Computed values

Q: What does HSE06 give for a V_Zn× center (site 1 of 8) in Zn₄S₂SeTe (space group P3m1, No. 156) (relative to the pure elements, supercell of 48 atoms) (remark: doubtful: it includes the strain energy of another functional's geometry)?
A: The formation enthalpy is 2.8 eV.

Task: estimate the r2SCAN+SOC result for a V_Ti× center (site 4 of 4) in Ti₄HfC₂N₃ (space group R3m, No. 160) (relative to the pure elements, supercell of 40 atoms) (remark: doubtful: it includes the strain energy of another functional's geometry).
Answer: formation enthalpy 6.2 eV

Q: What does r2SCAN+rVV10 give for a Nbᵢ× center in NiNb₂S₆ (nickel niobium sulfide) (space group C2/m, No. 12) (relative to the pure elements, supercell of 27 atoms)?
A: The formation enthalpy is -1.1 eV.

Q: What does PBEsol give for a Nb_V× center in Ta-Nb-V compound Ta₄Nb₃V (space group P4/mmm, No. 123) (relative to the pure elements, supercell of 32 atoms)?
A: The formation enthalpy is 0.0 eV.

Q: What does SevenNet-l3i5 (machine-learned potential) give for a V_Al× center (next to 9 Al and 2 Mn) in Mn-Co-Al compound MnCoAl₁₂ (space group Amm2, No. 38) (relative to the pure elements, supercell of 28 atoms)?
A: The formation enthalpy is 1.5 eV.

Q: What does r2SCAN give for a V_La× center in La₂CrO₆ (lanthanum chromium oxide) (space group C2/c, No. 15) (μ_La at the La-rich limit)?
A: The formation enthalpy is 12.7 eV.

Q: What does r2SCAN give for a Co_Cu× center (site 3 of 3) in Co-Cu compound CoCu₇ (space group I4/mmm, No. 139) (in the copper-rich limit, using a cell of 32 atoms) (remark: doubtful: the run may have ended in a false, metastable or unconverged electronic or spin state)?
A: The formation enthalpy is 0.0 eV.

Q: What does r2SCAN give for a V_Ni× center in Ni₂₁Zn₂B₂₀ (nickel zinc boride) (space group I4/mmm, No. 139) (Wyckoff 8j, x = 0.24, y = 0.5, z = 0, nickel-rich growth)?
A: The formation enthalpy is 0.8 eV.

Q: What does r2SCAN give for a V_N× center in Ti₂CN (space group R-3m, No. 166) (μ_N at the N-rich limit)?
A: The formation enthalpy is 2.8 eV.

Task: estimate the MACE-MPA-0 (machine-learned potential) result for a V_O× center (site 2 of 2) in Mg₂ScTaO₆ (magnesium scandium tantalum oxide) (space group R3, No. 146) (relative to the pure elements, supercell of 40 atoms).
Answer: formation enthalpy 6.7 eV

Task: estimate the PET-MAD-S 1.6 (machine-learned potential) result for an In_Hf× center in Hf-In-Ga compound Hf₂In₄Ga (space group P4/mbm, No. 127) (relative to the pure elements, supercell of 28 atoms).
Answer: formation enthalpy 1.5 eV

Task: estimate the HSE06 result for a neutral Bi-on-Sc antisite in Sc2IrBiO8 (space group Cmmm) (24-atom cell, from the pure elements) (remark: not the ground state; doubtful: it includes the strain energy of another functional's geometry).
Answer: formation enthalpy 7.5 eV